{"formula": "Fr2MnS2", "sg": "Ibam", "xc": "r²SCAN+rVV10 shifted to the HSE06 gap", "a-axis refractive index at 589 nm": 2.11, "b-axis refractive index at 589 nm": 2.11, "n_c(589 nm)": 2.24}
{"formula": "AgPbF4", "sg": "I4/mcm", "xc": "r²SCAN shifted to the HSE06 gap", "real part of the refractive index at 589 nm with the electric field perpendicular to c": 2.14, "n_c(589 nm)": 2.23}
{"formula": "RbSiHSe3", "sg": "C2/m", "xc": "r²SCAN+rVV10 shifted to the HSE06 gap", "RI at 589 nm (vibration direction 24° from a)": 2.24, "b-axis refractive index at 589 nm": 2.29, "refractive index at 589 nm at 44° to the c axis": 2.54}
{"formula": "CoMn(PO4)2", "sg": "P21/m", "xc": "r²SCAN+U shifted to the HSE06 gap", "RI at 589 nm (vibration direction 33° from a)": 2.10, "refractive index at 589 nm at 34° to the c axis": 2.16, "b-axis refractive index at 589 nm": 2.33}
{"formula": "MgVF5", "sg": "P21/c", "xc": "r²SCAN+U shifted to the HSE06 gap", "n_c(589 nm)": 1.45, "refractive index n at 589 nm for polarisation normal to (100)": 1.50, "b-axis refractive index at 589 nm": 1.51}
{"formula": "NaGeP", "sg": "R3m", "xc": "r²SCAN+rVV10 shifted to the HSE06 gap", "real part of the refractive index at 589 nm with the electric field perpendicular to c": 3.68, "n_c(589 nm)": 3.24}
{"formula": "LaAl3Br12", "sg": "P3121", "xc": "r²SCAN+rVV10 shifted to the HSE06 gap", "real part of the refractive index at 589 nm with the electric field perpendicular to c": 1.75, "n_c(589 nm)": 1.74}
{"formula": "ZnGaPS", "sg": "R3m", "xc": "r²SCAN shifted to the HSE06 gap", "real part of the refractive index at 589 nm with the electric field perpendicular to c": 2.83, "n_c(589 nm)": 2.76}
{"formula": "Tl2HgUBr6", "sg": "P1", "xc": "r²SCAN+U shifted to the HSE06 gap", "RI at 589 nm (vibration direction 11° from a)": 1.94, "n(589 nm) at 13° from the b axis": 1.97, "refractive index (589 nm, nearly ⊥ ab plane)": 1.99}
{"formula": "C16H10Cu3N7S3", "sg": "P1", "xc": "r²SCAN+rVV10 shifted to the HSE06 gap", "n(589 nm) at 46° from the b axis": 1.82, "n(589 nm) at 45° from the b axis": 2.08, "RI at 589 nm (vibration direction 29° from a)": 2.45}
{"formula": "LiCaUN3", "sg": "P21/m", "xc": "r²SCAN shifted to the HSE06 gap", "refractive index at 589 nm at 29° to the c axis": 2.37, "RI at 589 nm (vibration direction 42° from a)": 2.67, "b-axis refractive index at 589 nm": 2.84}
{"formula": "Ba5Bi2", "sg": "C2/c", "xc": "r²SCAN+rVV10 shifted to the HSE06 gap", "refractive index at 589 nm at 24° to the c axis": 3.01, "b-axis refractive index at 589 nm": 3.09, "RI at 589 nm (vibration direction 16° from a)": 3.48}
{"formula": "CsSrPS4", "sg": "P21/m", "xc": "r²SCAN+rVV10 shifted to the HSE06 gap", "refractive index at 589 nm at 52° to the c axis": 2.07, "b-axis refractive index at 589 nm": 2.11, "RI at 589 nm (vibration direction 31° from a)": 2.13}
{"formula": "ScHSe", "sg": "P-6m2", "xc": "r²SCAN shifted to the HSE06 gap", "real part of the refractive index at 589 nm with the electric field perpendicular to c": 3.51, "n_c(589 nm)": 3.67}
{"formula": "LuNpO4", "sg": "P4/mmm", "xc": "r²SCAN shifted to the HSE06 gap", "real part of the refractive index at 589 nm with the electric field perpendicular to c": 2.80, "n_c(589 nm)": 2.29}
{"formula": "AgIn(BF4)2", "sg": "P-3", "xc": "r²SCAN shifted to the HSE06 gap", "real part of the refractive index at 589 nm with the electric field perpendicular to c": 1.50, "n_c(589 nm)": 1.52}
{"formula": "C10H8MnO6", "sg": "C2/c", "xc": "r²SCAN+rVV10 shifted to the HSE06 gap", "b-axis refractive index at 589 nm": 1.62, "refractive index at 589 nm at 17° to the c axis": 1.78, "RI at 589 nm (vibration direction 25° from a)": 1.97}
{"formula": "MnSn3S6", "sg": "P21/m", "xc": "r²SCAN shifted to the HSE06 gap", "refractive index at 589 nm at 19° to the c axis": 3.00, "n(589 nm) at 32° from the b axis": 3.17, "RI at 589 nm (vibration direction 27° from a)": 3.56}
{"formula": "Na2UN3", "sg": "C2/m", "xc": "r²SCAN shifted to the HSE06 gap with spin–orbit coupling", "b-axis refractive index at 589 nm": 1.17, "refractive index at 589 nm at 49° to the c axis": 2.44, "RI at 589 nm (vibration direction 33° from a)": 3.05}
{"formula": "YScS3", "sg": "Pnma", "xc": "r²SCAN shifted to the HSE06 gap", "a-axis refractive index at 589 nm": 2.83, "b-axis refractive index at 589 nm": 2.75, "n_c(589 nm)": 2.76}
{"formula": "CsRb2InP2", "sg": "Ibam", "xc": "r²SCAN+rVV10 shifted to the HSE06 gap", "a-axis refractive index at 589 nm": 2.96, "b-axis refractive index at 589 nm": 2.77, "n_c(589 nm)": 2.97}
{"formula": "CeCuOSe", "sg": "P4/nmm", "xc": "r²SCAN shifted to the HSE06 gap", "real part of the refractive index at 589 nm with the electric field perpendicular to c": 2.61, "n_c(589 nm)": 2.54}
{"formula": "rutile vanadium dioxide", "sg": "P42/mnm", "expt.": "VO2 (P42/mnm): refractive index 2.96 (film, at 633 nm, 341 K, metallic state, at transition)", "xc": "r²SCAN+U shifted to the HSE06 gap", "real part of the refractive index at 589 nm with the electric field perpendicular to c": 3.44, "n_c(589 nm)": 2.99}
{"formula": "Cs2CaCdBi2", "sg": "P-4m2", "xc": "r²SCAN shifted to the HSE06 gap with spin–orbit coupling", "real part of the refractive index at 589 nm with the electric field perpendicular to c": 3.29, "n_c(589 nm)": 3.38}